{"compound": "tetragonal zinc orthotitanate", "method": "DFT (r2SCAN)", "unit cell volume (28 atoms) [Å³]": 301.6}
{"compound": "Ba4Ge3O10", "space_group": "C2, monoclinic", "method": "DFT (r2SCAN)", "volume of the conventional unit cell [Å³]": 1722, "number of atoms in the cell": 102, "volume per atom [Å³]": 16.88}
{"compound": "Mo3Mn", "space_group": "Cmmm, orthorhombic", "method": "hybrid DFT (HSE06)", "remark": "doubtful", "unit cell volume [Å³]": 123.6, "number of atoms in the cell": 8, "volume per atom [Å³]": 15.44}
{"compound": "Rb2UBr6", "space_group": "C2/m, monoclinic", "method": "r2SCAN+rVV10", "unit cell volume [Å³]": 641.2, "number of atoms in the cell": 18}
{"compound": "Ba2RhPdGe", "space_group": "P4/nmm, tetragonal", "method": "DFT (r2SCAN)", "cell volume V [Å³]": 293.5, "number of formula units Z": 2}
{"compound": "Ti3O", "space_group": "P6322, hexagonal", "method": "DFT (r2SCAN)", "conventional cell volume (Z = 2) [Å³]": 109.0}
{"compound": "TiTa2O7", "space_group": "I-4m2, tetragonal", "method": "DFT (r2SCAN)", "volume of the unit cell [Å³]": 261.8, "number of atoms in the cell": 20}
{"compound": "Sc2SbAsO6", "space_group": "R3m, rhombohedral", "method": "r2SCAN+D3(BJ)", "volume of the unit cell (hexagonal axes) [Å³]": 434.4, "number of atoms in the cell": 30, "volume per atom [Å³]": 14.48}
{"compound": "Ca2AcPBr4", "space_group": "P3m1, trigonal", "method": "DFT (r2SCAN)", "unit cell volume (8 atoms) [Å³]": 272.2}
{"compound": "ordered Al1.5Ga0.5S2Te", "space_group": "Cm, monoclinic", "method": "DFT (r2SCAN)", "conventional cell volume [Å³]": 517.3, "number of atoms in the cell": 20}
{"compound": "Fe11O16", "space_group": "C2221, orthorhombic", "method": "r2SCAN+U", "unit cell volume (108 atoms) [Å³]": 1180}
{"compound": "CdGaBiTe", "space_group": "R3m, rhombohedral", "method": "SevenNet-0 (machine-learned potential)", "volume of the unit cell (hexagonal axes) [Å³]": 424.0, "number of formula units Z": 3}
{"compound": "Zn2SiS4", "space_group": "Pc, monoclinic", "method": "DFT (PBE)", "unit cell volume [Å³]": 291.9, "number of formula units Z": 2}
{"compound": "Ga4Al4N5As3", "space_group": "P3m1", "method": "PET-OMat-S (machine-learned potential)", "cell volume V [Å³]": 240.2, "number of formula units Z": 1}
{"compound": "Au2Cu", "space_group": "P-3m1, trigonal", "method": "EAM (force field)", "cell volume (Z = 1) [Å³]": 44.57}
{"compound": "SrAgTeF", "space_group": "P4/nmm, tetragonal", "method": "PET-OMAD-S (machine-learned potential)", "volume of the conventional unit cell (8 atoms) [Å³]": 175.0}
{"compound": "ThCoC2", "space_group": "Amm2, orthorhombic", "method": "DFT (r2SCAN)", "unit cell volume [Å³]": 105.0, "number of formula units Z": 2, "volume per atom [Å³]": 13.13}
{"compound": "Ga4AlSb3As2", "space_group": "Imm2", "method": "DFT (PBEsol)", "volume of the conventional unit cell [Å³]": 524.3, "number of atoms in the cell": 20}
{"compound": "FeAl (iron monoaluminide)", "space_group": "Imma, orthorhombic", "method": "DFT (r2SCAN)", "unit cell volume [Å³]": 101.8, "number of atoms in the cell": 8}
{"compound": "TiAl", "space_group": "Pmm2", "method": "EAM (force field)", "remark": "doubtful: it relaxed to a cell whose proportions differ from the given one's by over 8%", "unit-cell volume [Å³]": 100.3, "number of formula units Z": 3}
{"compound": "MgBeHg8S4Se6", "space_group": "C2, monoclinic", "method": "DFT (PBEsol)", "remark": "doubtful: it relaxed to a cell whose proportions differ from the given one's by over 8%", "conventional cell volume [Å³]": 1034, "number of atoms in the cell": 40}
{"compound": "TaV2W2Mo", "space_group": "Amm2, orthorhombic", "method": "DFT (r2SCAN)", "cell volume V (Z = 2) [Å³]": 183.7}
{"compound": "BaCeCuSeS2", "space_group": "Cmcm, orthorhombic", "method": "r2SCAN+rVV10", "volume of the conventional unit cell [Å³]": 617.8, "number of atoms in the cell": 24, "volume per atom [Å³]": 25.74}
{"compound": "Co2AgCu", "space_group": "Pmma", "method": "SevenNet-l3i5 (machine-learned potential)", "unit cell volume [Å³]": 104.5, "number of atoms in the cell": 8}